Computed values

formula; symmetry; case; theory; remark; result; expt.
AsI3; P-31m, trigonal; -; r2SCAN+rVV10; -; formation energy per atom -0.2 eV/atom; AsI3 (D0_5, trigonal, R-3): formation enthalpy -58.2 kJ/mol (298 K)
PdSn3/InGaAs2(001) stack; -; -; r2SCAN with HSE06 band edges; this method failed its lab check; "barrier height ΦBn 0.10 eV; barrier height ΦBp 0.42 eV"; -
Ba7In3O2; Cmmm, orthorhombic; -; r2SCAN; -; softest optical mode frequency at q = 0 (negative if unstable) 31.10 cm-1; -
Bi2Mn3O2Sr2; I4/mmm, tetragonal; -; r2SCAN; -; "nearest-neighbour Mn–O distance 2.13 angstrom; nearest-neighbour Sr–O distance 2.66 angstrom; nearest-neighbour Mn–Bi distance 2.80 angstrom"; -
ScTa5C4; C2/m; -; r2SCAN; -; "real part of the dielectric constant at a wavelength of 633 nm 4.1; imaginary part of the relative permittivity at 633 nm 20"; -
CuEuGa2; Cmcm, orthorhombic; -; r2SCAN; -; formation energy per atom -0.5 eV/atom; -
MgBe2Zn2S5; R3m; R3m order with 30% unlike pairs; CHGNet 0.3.0 (machine-learned potential); -; atomic volume 18 Å3/atom; -
ML GeSe contacted by Al(111); -; -; r2SCAN+rVV10; -; "ideal work of separation (unrelaxed) 0.641 J/m^2; interface distance d 2.93 angstrom; contact work function 4.11 eV; sheet-induced vacuum level shift 0.177 eV"; -
CuS4VZr; Imma, orthorhombic; -; r2SCAN; -; "log-log slope of magnetic moment versus volume 0.52; hydrostatic bulk modulus 90.8 GPa"; -
Co3Ni; P6_3/mmc, hexagonal; -; r2SCAN; metallic, and in good metals electrons carry most of the heat; "B/G 1.99; longitudinal sound velocity vL 6.43 km s⁻¹; shear wave velocity 3.52 km s⁻¹; Debye sound velocity vD 3.93 km s⁻¹; Debye temperature TD 532 K; amorphous limit of the lattice thermal conductivity 1.6 W/m·K"; -
Am3CmV4O16; C222, orthorhombic; -; r2SCAN; -; formation energy per atom -3.1 eV/atom; -
Ca3Ge4Pt4; Immm, orthorhombic; -; r2SCAN; -; "CIELAB lightness L* 77; a* value -2; CIELAB yellow-blue coordinate b* 4; CIE 1976 a,b chroma 4"; -
AuSn4(110) on a KI(110) substrate; -; -; r2SCAN+rVV10; this method failed a lab check: work of separation; ideal work of separation (W_sep) 0.279 J/m^2; -
FO2V; P1, triclinic; -; r2SCAN; -; "3d orbital population per V atom (occupied states) 2.8; occupied V 3d band centre relative to the VBM -3.65 eV; 2p orbital population per O atom (occupied states) 4.6; occupied O 2p band centre relative to the VBM -2.52 eV; 2p orbital population per F atom (occupied states) 5.6; occupied F 2p band centre relative to the VBM -3.54 eV"; -
orthorhombic CaO3Zr; -; -; SCAN; -; compression modulus 167 GPa; bulk modulus 154 GPa
CsF6Os; R-3m, rhombohedral; at the lattice parameters of FrOsF6; r2SCAN; -; softest optical mode frequency at q = 0 (negative if unstable) -25.23 cm-1; -